Q: What does HSE give for an Oᵢ center in thortveitite-type Mg₂P₂O₇?
A: The transition level above valence band (+2/+1) is 0.41 eV, the transition level below conduction band (+2/+1) is 7.08 eV, the transition level above valence band (+1/0) is 0.92 eV, the transition level below conduction band (+1/0) is 6.58 eV, the transition level above valence band (0/-2) is 2.96 eV and the transition level below conduction band (0/-2) is 4.54 eV.

Task: estimate the r2SCAN shifted to the HSE06 gap result for monoclinic LiTlMoO₄ [#8].
Answer: refractive index at long wavelengths 1.93, electronic permittivity 3.71, refractive index at 589 nm 1.98, birefringence at long wavelengths 0.011, birefringence at 589 nm 0.014 and Abbe number 25